Calculated properties

We ran a learned potential, quasi-harmonic to first order, on a structure that the potential relaxed and DFT didn't on Zr$_{3}$V$_{2}$Ge$_{3}$B (P6$_{3}$/mcm) and found that its mean linear thermal expansion at 300 K by a learned potential is 7.3 10⁻⁶/K, its mean linear thermal expansion from 300 to 1000 K by a learned potential is 7.9 10⁻⁶/K, its mean Grüneisen parameter at 300 K by a learned potential is 1.47, its thermal pressure coefficient at 300 K by a learned potential is 3.43 MPa/K, its thermal expansion along a at 300 K by a learned potential is 7.4 10⁻⁶/K and its thermal expansion along b at 300 K by a learned potential is 7.4 10⁻⁶/K.
When Na$_{2}$CdSnSe$_{4}$ (P2/m) is calculated with PET-OMAD, quasi-harmonic to first order (on a structure that the potential relaxed and DFT didn't), the mean linear thermal expansion at 300 K by a learned potential is 22.3 10⁻⁶/K and the mean Grüneisen parameter at 300 K by a learned potential is 1.50.
We ran PET-OMat, quasi-harmonic to first order (on a structure that the potential relaxed and DFT didn't) on PaHfTc$_{2}$ (Fm$\bar{3}$m) and found that its mean linear thermal expansion at 300 K by a learned potential is 5.7 10⁻⁶/K, its mean linear thermal expansion from 300 to 1000 K by a learned potential is 5.9 10⁻⁶/K, its mean Grüneisen parameter at 300 K by a learned potential is 1.36, its thermal expansion along a at 300 K by a learned potential is 5.7 10⁻⁶/K, its thermal expansion along b at 300 K by a learned potential is 5.7 10⁻⁶/K and its thermal expansion along c at 300 K by a learned potential is 5.7 10⁻⁶/K.
We ran PET-OMAD, quasi-harmonic to first order, on a structure that the potential relaxed and DFT didn't on Hf$_{3}$AlN (Cmcm) and found that its mean linear thermal expansion at 300 K by a learned potential is 7.5 10⁻⁶/K, its mean linear thermal expansion from 300 to 1000 K by a learned potential is 8.2 10⁻⁶/K, its thermal expansion along a at 300 K by a learned potential is 1.1 10⁻⁶/K and its thermal expansion along b at 300 K by a learned potential is 10.9 10⁻⁶/K.
We ran PET-OMAD, quasi-harmonic to first order, on a structure that the potential relaxed and DFT didn't on Pd$_{3}$HgH (Pm$\bar{3}$m) and found that its mean linear thermal expansion at 300 K by a learned potential is 15.5 10⁻⁶/K, its mean linear thermal expansion from 300 to 1000 K by a learned potential is 17.4 10⁻⁶/K, its mean Grüneisen parameter at 300 K by a learned potential is 2.64, its thermal pressure coefficient at 300 K by a learned potential is 7.41 MPa/K, its thermal expansion along a at 300 K by a learned potential is 15.5 10⁻⁶/K and its thermal expansion along b at 300 K by a learned potential is 15.5 10⁻⁶/K.
We ran PET-OMAD, quasi-harmonic to first order (on a structure that the potential relaxed and DFT didn't) on WC-type ZrTe and found that its mean linear thermal expansion at 300 K by a learned potential is 9.3 10⁻⁶/K, its mean Grüneisen parameter at 300 K by a learned potential is 1.57, its thermal expansion along a at 300 K by a learned potential is 9.1 10⁻⁶/K, its thermal expansion along b at 300 K by a learned potential is 9.1 10⁻⁶/K and its thermal expansion along c at 300 K by a learned potential is 9.6 10⁻⁶/K.
We ran a learned potential, quasi-harmonic to first order, on a structure that the potential relaxed and DFT didn't on Y$_{2}$Os$_{3}$Al$_{7}$Si$_{2}$ (Cmcm) and found that its mean linear thermal expansion at 300 K by a learned potential is 8.8 10⁻⁶/K, its mean linear thermal expansion from 300 to 1000 K by a learned potential is 9.5 10⁻⁶/K, its mean Grüneisen parameter at 300 K by a learned potential is 1.64, its thermal pressure coefficient at 300 K by a learned potential is 3.71 MPa/K, its thermal expansion along a at 300 K by a learned potential is 8.5 10⁻⁶/K and its thermal expansion along b at 300 K by a learned potential is 10.8 10⁻⁶/K.
We ran PET-OMAD, quasi-harmonic to first order (on a structure that the potential relaxed and DFT didn't) on Na2ZnSiSe4 (I-42m) and found that its mean linear thermal expansion at 300 K by a learned potential is 33.7 10⁻⁶/K, its mean Grüneisen parameter at 300 K by a learned potential is 1.68, its thermal expansion along a at 300 K by a learned potential is 43.5 10⁻⁶/K, its thermal expansion along b at 300 K by a learned potential is 43.5 10⁻⁶/K and its thermal expansion along c at 300 K by a learned potential is 14.3 10⁻⁶/K.
When In$_{4}$Te$_{3}$ (I$\bar{4}$3d) is calculated with a learned potential, quasi-harmonic to first order, on a structure that the potential relaxed and DFT didn't, the mean linear thermal expansion at 300 K by a learned potential is 25.8 10⁻⁶/K, the mean Grüneisen parameter at 300 K by a learned potential is 2.20, the thermal pressure coefficient at 300 K by a learned potential is 3.06 MPa/K, the thermal expansion along a at 300 K by a learned potential is 25.8 10⁻⁶/K, the thermal expansion along b at 300 K by a learned potential is 25.8 10⁻⁶/K and the thermal expansion along c at 300 K by a learned potential is 25.8 10⁻⁶/K.
When Mg2Pd2In (P4/mbm) is calculated with PET-OMAD, quasi-harmonic to first order (on a structure that the potential relaxed and DFT didn't), the mean linear thermal expansion at 300 K by a learned potential is 17.2 10⁻⁶/K, the thermal expansion along a at 300 K by a learned potential is -7.6 10⁻⁶/K, the thermal expansion along b at 300 K by a learned potential is -7.6 10⁻⁶/K and the thermal expansion along c at 300 K by a learned potential is 66.8 10⁻⁶/K.
We ran a learned potential, quasi-harmonic to first order, on a structure that the potential relaxed and DFT didn't on Zr$_{5}$CuPb$_{3}$ (P6$_{3}$/mcm) and found that its mean linear thermal expansion at 300 K by a learned potential is 10.0 10⁻⁶/K, its mean linear thermal expansion from 300 to 1000 K by a learned potential is 10.2 10⁻⁶/K, its mean Grüneisen parameter at 300 K by a learned potential is 1.83, its thermal pressure coefficient at 300 K by a learned potential is 3.42 MPa/K, its thermal expansion along a at 300 K by a learned potential is 7.7 10⁻⁶/K and its thermal expansion along b at 300 K by a learned potential is 7.7 10⁻⁶/K.
We ran a learned potential, quasi-harmonic to first order, on a structure that the potential relaxed and DFT didn't on LuMnC$_{2}$ (P6$_{3}$/mmc) and found that its mean linear thermal expansion at 300 K by a learned potential is 7.1 10⁻⁶/K, its mean linear thermal expansion from 300 to 1000 K by a learned potential is 8.3 10⁻⁶/K, its mean Grüneisen parameter at 300 K by a learned potential is 1.20, its thermal pressure coefficient at 300 K by a learned potential is 3.25 MPa/K, its thermal expansion along a at 300 K by a learned potential is 7.2 10⁻⁶/K and its thermal expansion along b at 300 K by a learned potential is 7.2 10⁻⁶/K.
When Tl$_{2}$PbSb (P4/nmm) is calculated with PET-OMat, quasi-harmonic to first order, on a structure that the potential relaxed and DFT didn't, the mean linear thermal expansion at 300 K by a learned potential is 34.9 10⁻⁶/K, the mean Grüneisen parameter at 300 K by a learned potential is 2.43, the thermal pressure coefficient at 300 K by a learned potential is 3.17 MPa/K, the thermal expansion along a at 300 K by a learned potential is 9.8 10⁻⁶/K, the thermal expansion along b at 300 K by a learned potential is 9.8 10⁻⁶/K and the thermal expansion along c at 300 K by a learned potential is 85.2 10⁻⁶/K.
When Mg2CdF6 (P-31m) is calculated with a learned potential, quasi-harmonic to first order, on a structure that the potential relaxed and DFT didn't, the mean linear thermal expansion at 300 K by a learned potential is 8.7 10⁻⁶/K, the mean linear thermal expansion from 300 to 1000 K by a learned potential is 10.6 10⁻⁶/K, the mean Grüneisen parameter at 300 K by a learned potential is 0.83, the thermal pressure coefficient at 300 K by a learned potential is 2.37 MPa/K, the thermal expansion along a at 300 K by a learned potential is 9.2 10⁻⁶/K and the thermal expansion along b at 300 K by a learned potential is 9.2 10⁻⁶/K.
We ran a learned potential, quasi-harmonic to first order, on a structure that the potential relaxed and DFT didn't on ZnFe$_{2}$Te$_{4}$O$_{12}$ (I$\bar{4}$2d) and found that its mean linear thermal expansion at 300 K by a learned potential is 10.5 10⁻⁶/K, its mean linear thermal expansion from 300 to 1000 K by a learned potential is 11.6 10⁻⁶/K, its mean Grüneisen parameter at 300 K by a learned potential is 0.55, its thermal pressure coefficient at 300 K by a learned potential is 1.10 MPa/K, its thermal expansion along a at 300 K by a learned potential is 7.3 10⁻⁶/K and its thermal expansion along b at 300 K by a learned potential is 7.3 10⁻⁶/K.
We ran PET-OMAD, quasi-harmonic to first order (on a structure that the potential relaxed and DFT didn't) on TlF$_{3}$ (Pnma) and found that its mean linear thermal expansion at 300 K by a learned potential is 25.5 10⁻⁶/K, its mean Grüneisen parameter at 300 K by a learned potential is 1.49, its thermal expansion along a at 300 K by a learned potential is -3.4 10⁻⁶/K, its thermal expansion along b at 300 K by a learned potential is 35.8 10⁻⁶/K and its thermal expansion along c at 300 K by a learned potential is 44.1 10⁻⁶/K.
When Na$_{2}$AuSb (Cmcm) is calculated with PET-OMAD, quasi-harmonic to first order (on a structure that the potential relaxed and DFT didn't), the mean linear thermal expansion at 300 K by a learned potential is 27.8 10⁻⁶/K, the mean Grüneisen parameter at 300 K by a learned potential is 1.39, the thermal expansion along a at 300 K by a learned potential is 30.8 10⁻⁶/K, the thermal expansion along b at 300 K by a learned potential is 33.0 10⁻⁶/K and the thermal expansion along c at 300 K by a learned potential is 19.5 10⁻⁶/K.
We ran PET-OMat, quasi-harmonic to first order (on a structure that the potential relaxed and DFT didn't) on ScZr$_{2}$Ga (P4/mmm) and found that its mean linear thermal expansion at 300 K by a learned potential is 10.3 10⁻⁶/K, its mean Grüneisen parameter at 300 K by a learned potential is 1.37, its thermal expansion along a at 300 K by a learned potential is 5.4 10⁻⁶/K, its thermal expansion along b at 300 K by a learned potential is 5.4 10⁻⁶/K and its thermal expansion along c at 300 K by a learned potential is 20.2 10⁻⁶/K.
When NaPdTlIn$_{3}$ (Pmma) is calculated with a learned potential, quasi-harmonic to first order, on a structure that the potential relaxed and DFT didn't, the mean linear thermal expansion at 300 K by a learned potential is 21.7 10⁻⁶/K, the mean Grüneisen parameter at 300 K by a learned potential is 1.85, the thermal pressure coefficient at 300 K by a learned potential is 3.24 MPa/K, the thermal expansion along a at 300 K by a learned potential is 24.9 10⁻⁶/K, the thermal expansion along b at 300 K by a learned potential is 21.6 10⁻⁶/K and the thermal expansion along c at 300 K by a learned potential is 18.7 10⁻⁶/K.
When Ni4BeB4 (C2/c) is calculated with a learned potential, quasi-harmonic to first order, on a structure that the potential relaxed and DFT didn't, the mean linear thermal expansion at 300 K by a learned potential is 9.4 10⁻⁶/K, the mean linear thermal expansion from 300 to 1000 K by a learned potential is 11.2 10⁻⁶/K, the mean Grüneisen parameter at 300 K by a learned potential is 1.67 and the thermal pressure coefficient at 300 K by a learned potential is 6.50 MPa/K.
When Pt$_{3}$In$_{7}$ (Im$\bar{3}$m) is calculated with a learned potential, quasi-harmonic to first order, on a structure that the potential relaxed and DFT didn't, the mean linear thermal expansion at 300 K by a learned potential is 10.7 10⁻⁶/K, the mean linear thermal expansion from 300 to 1000 K by a learned potential is 11.0 10⁻⁶/K, the mean Grüneisen parameter at 300 K by a learned potential is 1.83, the thermal pressure coefficient at 300 K by a learned potential is 3.53 MPa/K, the thermal expansion along a at 300 K by a learned potential is 10.7 10⁻⁶/K and the thermal expansion along b at 300 K by a learned potential is 10.7 10⁻⁶/K.
We ran a learned potential, quasi-harmonic to first order, on a structure that the potential relaxed and DFT didn't on LuMn2B6 (Immm) and found that its mean linear thermal expansion at 300 K by a learned potential is 6.3 10⁻⁶/K, its mean linear thermal expansion from 300 to 1000 K by a learned potential is 8.3 10⁻⁶/K, its mean Grüneisen parameter at 300 K by a learned potential is 1.33, its thermal pressure coefficient at 300 K by a learned potential is 4.02 MPa/K, its thermal expansion along a at 300 K by a learned potential is 4.1 10⁻⁶/K and its thermal expansion along b at 300 K by a learned potential is 11.4 10⁻⁶/K.
When TbTeBr (Pnma) is calculated with a learned potential, quasi-harmonic to first order, on a structure that the potential relaxed and DFT didn't, the mean linear thermal expansion at 300 K by a learned potential is 14.7 10⁻⁶/K, the mean Grüneisen parameter at 300 K by a learned potential is 1.89, the thermal pressure coefficient at 300 K by a learned potential is 2.85 MPa/K, the thermal expansion along a at 300 K by a learned potential is 20.5 10⁻⁶/K, the thermal expansion along b at 300 K by a learned potential is 6.4 10⁻⁶/K and the thermal expansion along c at 300 K by a learned potential is 17.1 10⁻⁶/K.
We ran a learned potential, quasi-harmonic to first order, on a structure that the potential relaxed and DFT didn't on Ca$_{4}$Ni$_{7}$Ge$_{6}$ (Im$\bar{3}$m) and found that its mean linear thermal expansion at 300 K by a learned potential is 17.3 10⁻⁶/K, its mean linear thermal expansion from 300 to 1000 K by a learned potential is 17.9 10⁻⁶/K, its mean Grüneisen parameter at 300 K by a learned potential is 1.81, its thermal pressure coefficient at 300 K by a learned potential is 4.30 MPa/K, its thermal expansion along a at 300 K by a learned potential is 17.3 10⁻⁶/K and its thermal expansion along b at 300 K by a learned potential is 17.3 10⁻⁶/K.